First-principles data

## copper scandium oxide (CuScO<sub>2</sub>) in #166, with the lattice vectors of CuInO<sub>2</sub>
DFT (LDA) results
m<sub>e</sub>*: 0.73 m0

## hexagonal lanthanum oxysulfide in #164, at a pressure of 16 GPa
PBEsol+D3 results
remark: doubtful
m<sub>e</sub>*: 0.88 m0

## InAlP<sub>2</sub> in #115, under biaxial strain of +0.8% in the (100) plane
GLLB-SC results
m<sub>e</sub>*: 0.33 m0

## BaAg<sub>2</sub>S<sub>2</sub> in #139
DFT-r2SCAN results
m<sub>e</sub>*: 0.22 m0

## Cu3InGa2O6 in C2/m
DFT (LDA) results
m<sub>e</sub>*: 0.47 m0

## HfSiC2 in R3m, -1.2% biaxial strain in the (0001) plane
DFT-PBE results
remark: doubtful
m<sub>e</sub>*: 0.61 m0

## Ba<sub>2</sub>SrAsN in #40
DFT-r2SCAN results
m<sub>e</sub>*: 0.49 m0

## germanium carbide (GeC) in #166
r²SCAN+D3(BJ) results
m<sub>e</sub>*: 0.30 m0

## α-boron suboxide
revPBE results
m<sub>e</sub>*: 0.34 m0

## fluorite ceria, +2.25% biaxial strain parallel to (001), zero out-of-plane strain
DFT-PBEsol results
remark: doubtful
m<sub>e</sub>*: 3.43 m0

## A-type lanthanum oxide, uniaxial strain ε = -1.2% along [0001]
WC results
m<sub>e</sub>*: 1.28 m0

## BeZnS<sub>2</sub> in #156, uniaxial strain ε = +1% along [0001]
WC results
m<sub>e</sub>*: 0.47 m0